Computed values

Cu2ZnSiTe2Se2 (C2)
functional: r²SCAN
volume of the unit cell (16 atoms): 381.1 Å³
volume per atom: 23.82 Å³

Ba$_2$Ag$_2$Se$_3$ (R$\bar{3}$m)
functional: r2SCAN+rVV10
volume of the unit cell (hexagonal axes, 21 atoms): 607.3 Å³

tunisite (NaCa$_2$Al$_4$(CO$_3$)$_4$(OH)$_8$Cl)
functional: r2SCAN+rVV10
volume of the unit cell (80 atoms): 810.4 Å³

vanadium diselenide (VSe$_2$) (P$\bar{3}$m1)
functional: LDA
remark: not the ground state
volume of the unit cell: 54.39 Å³
number of atoms in the cell: 3

NbHf$_2$C$_2$ (C2/c)
functional: r²SCAN
volume of the unit cell: 287.6 Å³
number of atoms in the cell: 20

GaS (C2/m)
functional: HSE06+D3(BJ)
volume of the unit cell: 501.5 Å³
number of formula units Z: 12

GaBa$_2$Se$_4$ (P2$_1$/c)
functional: GGA-PBE
volume of the unit cell (56 atoms): 1771 Å³

AgSb (P63/mmc)
functional: GGA-PBEsol
volume of the unit cell (4 atoms): 91.72 Å³